rhombohedral CuBiP2Se6 [R-3], holes / r2SCAN + spin-orbit coupling (remark: The undoped crystal's own electrons and holes change the coefficient by 10 μV/K or more up to 10¹⁸ per cm³ at 900 K, and the second set's often at heavier doping and lower temperature too. Those values hang on the gap, and on giving electrons and holes the same relaxation time. r2SCAN usually makes a gap too narrow) / Seebeck coefficient at 900 K (doping 1e+18 per cm³): 661 μV/K / Seebeck coefficient at 900 K (doping 1e+19 per cm³): 537 μV/K / Seebeck coefficient at 900 K (doping 1e+20 per cm³): 340 μV/K / Seebeck coefficient at 900 K (doping 1e+21 per cm³): 147 μV/K
sodalite-type tetracalcium trialuminate, n-type carriers / r2SCAN + spin-orbit coupling / Seebeck coefficient at 900 K (doping 1e+18 per cm³): -542 μV/K / Seebeck coefficient at 900 K (doping 1e+19 per cm³): -345 μV/K / Seebeck coefficient at 900 K (doping 1e+20 per cm³): -162 μV/K